* CsScMnCl6 (space group P312): PBEsol conventional cell volume 280.1 Å³, number of atoms in the cell 9, volume per atom 31.13 Å³
* Hf2Au3In3 (space group P-4m2): r2SCAN conventional cell volume (Z = 1) 158.1 Å³
* W5RuOsIr5 (space group P2/m): r2SCAN conventional cell volume (24 atoms) 352.6 Å³
* Pb4SiC3 (space group P3m1): rev-vdW-DF2 conventional cell volume (Z = 1) 168.1 Å³, volume per atom 21.02 Å³